Computed values

zinc titanium nitride [Pna2₁]
functional: r2SCAN
net magnetic moment: 0.00 μB/formula unit

lithium metaaluminate [P6₃mc]
functional: PBE
magnetic moment per formula unit: 0.00 μB

KBe₂F₅ [P321]
functional: PBE
net magnetic moment: 0.00 μB/formula unit

Co₄Au₅In [P4/mmm]
functional: r2SCAN
remark: doubtful: it relaxed to a cell whose proportions differ from the given one's by over 8%; another spin order may be lower
net moment per formula unit: 8.08 μB